Task: estimate the r2SCAN result for orthorhombic Pr3BiO7 (space group No. 63).
Answer: volume of the conventional unit cell 687.7 Å³ and number of formula units Z 4

Q: What does r2SCAN+rVV10 give for rhombohedral Na2Ba4O5 (space group No. 166)?
A: The volume of the conventional unit cell (hexagonal axes, 33 atoms) is 607.5 Å³.

Q: What does PET-OMat-S (machine-learned potential) give for PbSnSe2 (space group Pmmn)?
A: The volume of the conventional unit cell (Z = 2) is 231.3 Å³.

Task: estimate the r2SCAN result for monoclinic Ni3RhSi4 (space group No. 11).
Answer: volume of the conventional unit cell (16 atoms) 199.2 Å³ and volume per atom 12.45 Å³

Task: estimate the BLYP result for hcp Pd (space group P63/mmc).
Answer: volume of the conventional unit cell (2 atoms) 32.75 Å³ and volume per atom 16.38 Å³

Task: estimate the PET-OMAD-S (machine-learned potential) result for HfZr2Ti3Nb3Ga3 (space group Cmm2).
Answer: volume of the conventional unit cell 419.9 Å³ and number of formula units Z 2

Q: What does PBE give for triclinic CuSnF6 (space group No. 2)?
A: The volume of the conventional unit cell is 117.5 Å³, the number of formula units Z is 1 and the volume per atom is 14.69 Å³.

Task: estimate the r2SCAN result for tetragonal Y2Pa3C7 (space group No. 139).
Answer: volume of the conventional unit cell 366.0 Å³ and number of atoms in the cell 24